Computed values

We ran r2SCAN meta-GGA on Rb3CeF7 (Cm) and found that its atomic volume is 21.3 A^3/atom.
We ran HSE06 hybrid DFT on Ga4NAs2P (P3m1, #156) and found that its atomic volume is 19.3 A^3/atom.
When kesterite-type copper magnesium tin selenide is calculated with r2SCAN meta-GGA, the atomic volume is 24.0 A^3/atom.
We ran r2SCAN meta-GGA on Ti6Fe5Co (Cmmm, #65) and found that its atomic volume is 12.9 A^3/atom.
We ran r2SCAN meta-GGA on Pd2Cu3Ag2 (C2/m) and found that its atomic volume is 14.1 A^3/atom.
When PbBi2Te2Se2 (P2/m, #10) (uniaxial strain ε = -1.5% along [100]) is calculated with GFN1-xTB (tight binding), the atomic volume is 27.8 A^3/atom.
When ZrTa3Zn2 (Fmm2) is calculated with r2SCAN meta-GGA, the atomic volume is 17.3 A^3/atom.
When C16H16NOP (P2_1, #4) is calculated with r²SCAN+rVV10, the atomic volume is 9.6 A^3/atom.
When BaMgGa4 (P6/mmm, #191) is calculated with r2SCAN meta-GGA, the atomic volume is 22.9 A^3/atom.
We ran r²SCAN+SOC on Zr2InC MAX phase (P63/mmc) and found that its atomic volume is 18.4 A^3/atom.
When Ti8CoSb2 (C2/m, #12) is calculated with r2SCAN meta-GGA, the atomic volume is 17.0 A^3/atom.
We ran r2SCAN meta-GGA on YMgNiPd (F-43m, #216) and found that its atomic volume is 17.9 A^3/atom.